HSE06 run on AgK₂Br₄ (space group P4/mmm, no. 123) finished: sizes of the largest moments within atomic spheres (Ag) = 0.28 μB, sizes of the largest moments within atomic spheres (Br) = 0.12 μB
HSE06 run on VCaTlBr₆ (space group C2/c, no. 15) finished: sizes of the largest moments within atomic spheres (V) = 1.85 μB
HSE06 run on CsFeCr2O8 (space group P-3) finished: sizes of the largest moments within atomic spheres (Fe) = 4.04 μB
HSE06 run on Li3Tl3VCl8 (space group R-3m) finished: sizes of the largest moments within atomic spheres (V) = 2.53 μB